DFT results

According to OFR2, SrRuGa3 (I4mm) has a unit cell volume (Z = 2) of 199.5 Å³.
According to r²SCAN, Zr3NbC2N2 (R-3m) has a conventional cell volume (hexagonal axes, Z = 3) of 290.3 Å³ and a volume per atom of 12.10 Å³.
According to r²SCAN, InAl3As3Bi (Amm2) has a cell volume of 421.1 Å³ and a number of formula units Z of 2.
At the r²SCAN level, Li3Si2 (I4_1/amd) shows a conventional cell volume (20 atoms) of 317.2 Å³.
According to SevenNet-l3i5 (machine-learned potential), zirconium titanate (ZrTiO4) (I-4m2) has a cell volume V of 159.8 Å³ and a number of atoms in the cell of 12.
At the MACE-MPA-0 (machine-learned potential) level, Li4Cd2SiGeO8 (Pm) shows a unit cell volume (16 atoms) of 191.5 Å³.
According to r²SCAN, Ta2Nb2Mn (Fmmm) has a unit cell volume of 328.5 Å³, a number of atoms in the cell of 20 and a volume per atom of 16.42 Å³.
According to GGA-PBEsol, Sc3AlSi2 (Immm) has a unit cell volume (Z = 2) of 219.8 Å³.
At the r²SCAN level, NbSb3O8 (P-1) shows a unit cell volume (12 atoms) of 160.3 Å³.
At the SevenNet-0 (machine-learned potential) level, Mn2IrNi (C2/m) shows a unit-cell volume of 92.48 Å³ and a number of formula units Z of 2.
According to MACE-MPA-0+D3(BJ) (machine-learned potential), WMoSe3Te (P2/m) has a unit cell volume of 260.4 Å³ and a number of formula units Z of 2.
At the PET-OMat-S (machine-learned potential) level, MoGeSi (I4mm) shows a cell volume of 86.63 Å³, a number of atoms in the cell of 6 and a volume per atom of 14.44 Å³.
At the PET-OMat-S (machine-learned potential) level, CuS2 (Pa-3) shows a unit-cell volume of 196.2 Å³, a number of formula units Z of 4 and a volume per atom of 16.35 Å³.
According to GGA-PBEsol, LaRhTl4Si2 (P4/mmm) has a unit-cell volume of 185.4 Å³ and a number of formula units Z of 1.
At the r²SCAN level, ZrMoCSi (R3m) shows a cell volume V (hexagonal axes, 12 atoms) of 174.6 Å³.
According to rVV10, HfZrPtTe4S2 (Cm) has a cell volume of 506.0 Å³, a number of atoms in the cell of 18 and a volume per atom of 28.11 Å³.
According to vdW-DF-cx, wurtzite ZnSe (P63mc) has a volume of the conventional unit cell (4 atoms) of 93.21 Å³.
According to r2SCAN+U, Sr2CrOsO6 (P4/nnc) has a cell volume of 476.8 Å³ and a number of formula units Z of 4.
At the r²SCAN level, beta-Ti3Au shows a unit cell volume (8 atoms) of 131.3 Å³.
At the r²SCAN level, KAgO2 (C2/m) shows a volume of the conventional unit cell of 130.2 Å³ and a number of atoms in the cell of 8.
At the r²SCAN level, Hf4CrN4 (I4/m) shows a unit cell volume of 217.8 Å³, a number of formula units Z of 2 and a volume per atom of 12.10 Å³.
According to PET-MAD-S 1.6 (machine-learned potential), Zr12In2BiSb (Fm-3) has a unit cell volume of 1451 Å³, a number of atoms in the cell of 64 and a volume per atom of 22.68 Å³.
According to GGA-PBEsol, LuAlH5F (I4mm) has a volume of the conventional unit cell (Z = 2) of 216.8 Å³.
According to r²SCAN, Ga5Al3N8 (P3m1) has a unit cell volume of 176.2 Å³ and a number of atoms in the cell of 16.
At the r2SCAN+rVV10 level, Cu2HgSCl2 (C2/m) shows a cell volume V of 501.8 Å³, a number of atoms in the cell of 24 and a volume per atom of 20.91 Å³.
At the r²SCAN level, Al3P2Sb (P3m1) shows a unit cell volume of 139.5 Å³ and a number of formula units Z of 1.
According to r²SCAN, Ag3In2 (C2/m) has a conventional cell volume (Z = 2) of 206.7 Å³ and a volume per atom of 20.67 Å³.
At the r²SCAN level, LiCuTe (F-43m) shows a cell volume (12 atoms) of 240.0 Å³.
At the HSE level, ZrRhAs (F-43m) shows a volume of the unit cell (12 atoms) of 220.6 Å³ and a volume per atom of 18.39 Å³.
At the r²SCAN level, Ag2Al3 (R-3m) shows a volume of the unit cell (hexagonal axes) of 245.5 Å³ and a number of formula units Z of 3.
At the PET-MAD-S 1.6 (machine-learned potential) level, Mo2Nb3N5 (R-3m) shows a unit-cell volume (hexagonal axes) of 316.7 Å³ and a number of atoms in the cell of 30.
According to LDA, MgZn2S3 (Cm) has a conventional cell volume (Z = 4) of 469.1 Å³ and a volume per atom of 19.55 Å³.